- LiScVO$_4$ (Cmcm): r2SCAN bulk modulus 125 GPa
- Sc$_6$RhCu$_5$ (Cmmm): r2SCAN formation energy -0.40 eV per atom
- Sr$_2$Bi$_2$O$_2$S$_3$ (C2/m): r²SCAN shifted to the HSE06 gap with spin–orbit coupling calculated onset above band gap 0.11 eV, efficiency of an ideal solar cell 0.5 μm thick by direct absorption 25.7 %
- Rb2UBr6 (Fm-3m): r²SCAN+U density 4.38 g/cm³